Simulation summary

In2PdNi in P4/mmm by AM05 → elastic constant C13 125.5 GPa, elastic constant C33 164.2 GPa, elastic constant C44 68.45 GPa, Poisson's ratio (Hill average) 0.369, longitudinal speed of sound in a polycrystal 4.312 km/s, transverse speed of sound in a polycrystal 1.964 km/s
tetragonal Zn$_{2}$PtAg in P4/mmm, #123 by LDA+SOC (remark: doubtful) → mean Fermi velocity 9.062 10⁵ m/s
RbICl4 in I4/mcm by r2SCAN + spin-orbit coupling → valence spin splitting 0.00 meV, valence spin splitting coefficient α 0.00 eV Å, conduction spin splitting 0.00 meV, conduction spin splitting coefficient α 0.00 eV Å
monoclinic Ca$_{2}$CoTiO$_{6}$ in P2$_{1}$/c, #14 by r2SCAN+U → shear modulus 101 GPa, Young's modulus 257 GPa, Poisson ratio 0.28, density 4.45 g/cm³, hydrostatic bulk modulus 191 GPa, universal anisotropy index 0.07
CaYO2(O2) in Cm by r²SCAN (remark: has imaginary modes) → most imaginary phonon frequency -33 cm-1
Cu4Mo5O17 in P-1, holes by HSE06 + spin-orbit coupling (remark: The holes are so heavy that they may hop rather than move in bands, which the calculation assumes) → highest power factor over relaxation time (300 K) 3.3 ×10¹⁰ W/(m K² s), highest power factor over relaxation time (600 K) 3.6 ×10¹⁰ W/(m K² s), highest power factor over relaxation time (900 K) 3.6 ×10¹⁰ W/(m K² s)
AgMgSn2Te4 in P2/m, (100) surface, ending in half a plane of Sn over 2 Te by r2SCAN+rVV10 → work function 4.5 eV
monoclinic Rb$_{2}$AuAsS$_{4}$ in P2$_{1}$/m, #11 by r²SCAN → r2SCAN gap without the coupling 1.20 eV
monoclinic NaCuCrCl$_{6}$ in C2, #5 by r2SCAN+U → energy above hull 28 meV/atom, density 2.87 g/cm³
Fm-3m Cu(100) on Pm-3m K3OI(100), fit 2 by r2SCAN+rVV10 with HSE06 band edges (remark: this method failed a lab check: a barrier's change between two metals on one substrate) → electron barrier 0.208 eV, hole barrier 2.15 eV
BaB2S4 in P21/c, at 300 K by r²SCAN → median free path (heat carriers) 27 nm, median speed (heat carriers) 2.2 km/s, median lifetime (heat carriers) 12 ps
orthorhombic Hf$_{6}$MnFe$_{5}$ in Immm, #71 by r²SCAN → electrons per atom (filled shells, Hf 5d) 3.1, band centre from the Fermi level (filled shells, Hf 5d) -2.33 eV, electrons per atom (filled shells, Mn 3d) 6.0, band centre from the Fermi level (filled shells, Mn 3d) -1.09 eV, electrons per atom (filled shells, Fe 3d) 7.0, band centre from the Fermi level (filled shells, Fe 3d) -1.59 eV
monoclinic MgHg$_{2}$Te$_{3}$ in Cc, #9, F$_\text{i}$ by a hydrogen-like model (on r2SCAN+rVV10's band mass) (remark: a hydrogen-like estimate) → defect's acceptor level, above the valence-band top 0.03 eV, defect's deepest level, from the nearer band edge 0.03 eV
cubic ScMnRuAl in F$\bar{4}$3m, #216 by r2SCAN + spin-orbit coupling → orbital moments (spins along [1 −1 1], Sc) 0.000 μB, orbital moments (spins along [110], Sc) -0.002 μB
tetragonal AgZn$_{2}$In$_{2}$ in P4/mbm, #127 by r²SCAN → formation energy 0.1 eV/atom
CaLa2Ni8Pt in R-3m by r²SCAN → resistivity times mean free path along worst axis 27.0 ×10⁻¹⁶ Ω m², spin polarisation of current -14 %